DFT results

With r2SCAN meta-GGA, we obtain for Ra3Sr3S2O4 in P-1, No. 2 a cell volume of 293.5 Å³, a number of atoms in the cell of 12 and a volume per atom of 24.46 Å³.

Calculations on LaCoGe in I4_1md, No. 109 with r2SCAN meta-GGA yield a cell volume of 250.5 Å³ and a number of atoms in the cell of 12.

Calculations on cadmium telluride (CdTe) in P4_2/mnm, No. 136 with r2SCAN+rVV10 yield a cell volume of 291.3 Å³ and a number of atoms in the cell of 8.

With DFT (PBEsol), we obtain for Sr2Pd3CuBi4 in P-4m2, No. 115 a cell volume of 247.4 Å³, a number of formula units Z of 1 and a volume per atom of 24.74 Å³.